First-principles data

Calculations on Br2 Cr1 F1 in Immm with r2SCAN+rVV10 yield a magnetic moment per formula unit of 0.00 μB.

Calculations on Ba3Si6O6(CN2)3N4 in P3 with PBE0 yield a magnetic moment of 0.00 μB per formula unit.

With r²SCAN, we obtain for Cr1 O6 Sc1 Te1 in P-31c a net moment per formula unit of 0.00 μB.

Calculations on Ni1 P2 Sc6 in P-62m with r²SCAN yield a net moment of 4.62 μB/formula unit.

With GGA-PBE, we obtain for Bi1 Fe2 O6 Sc1 in R3 a net moment m per formula unit of 0.00 Bohr magnetons.

Calculations on Co2NiIn3 in P4/mmm with PBEsol+SOC (remark: another spin order may be lower) yield a total spin moment of 1.16 μB per formula unit.

With HSEsol, we obtain for Ba1 Rh2 Si9 in C2/c a net moment of 0.00 μB/formula unit.

With OFR2, we obtain for Cr2 Te6 Ti1 in C2/m a net moment of 5.17 μB/formula unit.

With HSEsol, we obtain for Be16 S1 Te31 Zn16 in Imm2 a net moment m per formula unit of 0.00 Bohr magnetons.

With r2SCAN+U, we obtain for Cr1 Mg1 O8 P2 Sr1 in P-1 a total spin moment per formula unit of 0.00 μB.

Calculations on inverse Heusler Mn2CoSi with GGA-PBEsol yield a net magnetic moment of 3.00 μB/formula unit.

Calculations on Ge1 Ni3 S5 in Pmn21 with r2SCAN+rVV10 yield a magnetic moment of 0.00 μB per formula unit.

With r²SCAN, we obtain for Mn1 O4 P1 Tl1 in P21/c a magnetic moment per formula unit of 0.00 μB.

With r2SCAN+rVV10, we obtain for I2 Te2 Zn3 in P-4m2 a total magnetic moment per formula unit of 0.00 μB.

With r²SCAN, we obtain for Cs1 Ga1 Se2 in I-42d a total magnetic moment of 0.00 μB/formula unit.

With r2SCAN+rVV10, we obtain for Co1 I4 K2 in P21/m a net moment m per formula unit of 0.00 Bohr magnetons.

Calculations on Ba4GdTc3O12 in C2/m with r²SCAN yield a magnetic moment of 0.00 μB per formula unit.

Calculations on Rb2KAgO2 in Ibam with r²SCAN yield a total magnetic moment per formula unit of 0.00 μB.

With r²SCAN, we obtain for Gd2 O5 Pd1 Sr1 in P4/mbm a total magnetic moment per formula unit of 0.00 μB.

Calculations on Al3 Nb15 Sn2 in P-4m2 with r²SCAN yield a total magnetic moment of 0.00 μB/formula unit.

With r²SCAN, we obtain for In1 Mn1 Nb2 in P4/mmm a magnetic moment of 0.00 μB per formula unit.

With r²SCAN, we obtain for Ru1 Sn1 in P213 a net magnetic moment of 0.00 μB/formula unit.

With r²SCAN, we obtain for F2 O1 Re1 in Cc a net magnetic moment of 0.00 μB per formula unit.

Calculations on ZrTaN2 in P4/mmm with r²SCAN yield a total spin moment of 0.00 μB per formula unit.